First-principles data

compound & space group & functional & remark & result \\
\hline
In6As2PSb3 & #12 & PET-MAD-S 1.6 (machine-learned potential) & - & conventional cell volume (24 atoms) 603.1 Å³; volume per atom 25.13 Å³ \\
gallium-II & #220 & DFT-r2SCAN & - & conventional cell volume (12 atoms) 213.7 Å³ \\
Ti2ZrNbO8 & #21 & DFT (LDA) & doubtful & conventional cell volume (24 atoms) 293.5 Å³ \\
L10 AuAg & #123 & DFT-PBEsol & - & conventional cell volume 33.81 Å³; number of atoms in the cell 2; volume per atom 16.91 Å³ \\
Sc3GaN4 & #65 & MACE-MPA-0+D3(BJ) (machine-learned potential) & - & conventional cell volume (16 atoms) 172.4 Å³ \\
K2LiAuS2 & #66 & r²SCAN+rVV10 & - & conventional cell volume 593.8 Å³; number of formula units Z 4 \\
HfMoO4 & C2/m & DFT-PBEsol & - & conventional cell volume 269.8 Å³; number of formula units Z 4 \\
half-Heusler ScPdSb & #216 & PET-OMAD-S (machine-learned potential) & - & conventional cell volume 249.1 Å³; number of atoms in the cell 12 \\
ScIBr2 & C2/m & rev-vdW-DF2 & - & conventional cell volume 527.4 Å³; number of formula units Z 4; volume per atom 32.96 Å³ \\
skutterudite Sn3Ir2Te3 & - & DFT-r2SCAN & - & conventional cell volume (hexagonal axes, 96 atoms) 2495 Å³; volume per atom 25.99 Å³ \\
Co3Ni2Si10 & #12 & DFT-r2SCAN & - & conventional cell volume (30 atoms) 378.0 Å³ \\
KNaPbCd3O6 & P3112 & DFT-r2SCAN & - & conventional cell volume (36 atoms) 494.3 Å³; volume per atom 13.73 Å³ \\
Hf3NiSi4 & #6 & DFT (LDA) & - & conventional cell volume (Z = 1) 123.1 Å³ \\
VCoSi & Pnma & DFT-r2SCAN & - & conventional cell volume (Z = 4) 142.9 Å³ \\
YCuCoP2 & #119 & DFT (LDA) & - & conventional cell volume 136.1 Å³; number of atoms in the cell 10 \\
SrLa2Ni3Sn3 & #12 & DFT-r2SCAN & - & conventional cell volume 860.0 Å³; number of formula units Z 4 \\